Formula & Space group & Case & Method & Theoretical energy gap [eV] & experiment \\
\hline
W2NiAg & Pmm2 & at 4 GPa & BEEF-vdW & 0.0 & - \\
tetragonal strontium scandium oxide (Sr₂Sc₂O₅) & No. 123 & uniaxial [100] strain of -1% & DD-RSH-CAM & 4.8 & - \\
rhombohedral sodium sulfide (NaS) & No. 160 & - & GW (G0W0@HSE06) & 3.6 & - \\
cubic Cu₃AsSe₄ & No. 215 & under 1 GPa & LDA & 0.0 & Cu3AsSe4 (I-42m) at ambient pressure: band gap = 0.88 eV (298 K) \\
orthorhombic barium strontium gold nitride (BaSrAuN) & No. 63 & - & r²SCANh & 0.4 & - \\
Eu3P6O6N8 & P-3 & - & HSE06 & 3.6 & - \\
rhombohedral ZnAlAsSe & No. 160 & - & DD-r²SCANH with spin-orbit coupling & 2.6 & - \\
Pt2ZnGe2 & P-3m1 & at 4 GPa & HSE03 & 0.0 & - \\
triclinic Zr₃Cr₈Al intermetallic & No. 1 & - & HSE06 & 0.0 & - \\
Ba12Rh5Ag & C2/m & - & r²SCAN+rVV10 & 0.0 & - \\
trigonal W₃S₂Se₂Te₂ & No. 156 & under 1.5 GPa & CAM-B3LYP & 3.4 & - \\
tetragonal TaFePtPd intermetallic & No. 119 & +2% biaxial (001) strain at constant perpendicular cell length & HSEsol & 0.0 & - \\
trigonal CsCrGe₂Br₈ & No. 147 & - & HSE06 & 2.3 & - \\
Eu3Cu2Se4 & P3 & - & r2SCAN & 0.0 & - \\
cubic cobalt gallium germanide (Co₂GaGe) & No. 225 & - & r2SCAN & 0.0 & - \\
rhombohedral cesium indium sulfide (CsInS₂) & No. 166 & - & r2SCAN & 2.4 & - \\